Formula; Space group; Case; Theory; Remark; Result
Ca3LaSe4; Cmmm; -; r²SCAN+rVV10; -; "electrons per atom (filled shells, La 5d) 2.2; electrons per atom (filled shells, La 4f) 0.2; band centre from the Fermi level (filled shells, La 4f) -3.42 eV; electrons per atom (filled shells, Se 4p) 5.1; band centre from the Fermi level (filled shells, Se 4p) -4.32 eV"
Sr4Pd; I4/mmm; -; r²SCAN+rVV10; -; resistivity times mean free path along worst axis 41.8 ×10⁻¹⁶ Ω m²
MgMnSiO5; P-1; -; r²SCAN+U; -; "energy above hull 62 meV/atom; density 3.94 g/cm³"
Cr4Ga; I4/m; (1 0 1) facet, 7.9 Å thick film; GGA-PBEsol; -; surface energy 3.07 J/m²
Fe2IrB3; R32; -; r²SCAN; -; bulk modulus 311 GPa
Sr2Pd6InSi; C2/m; -; r²SCAN; -; states at the Fermi level 0.31 per eV per atom
W3Te2S4; P1; -; rev-vdW-DF2; doubtful: it includes the strain energy of another functional's geometry; formation energy -0.64 eV per atom
Cs2Rb6TeSe3; Fmm2; -; HSE; -; volume 47.6 Å³ per atom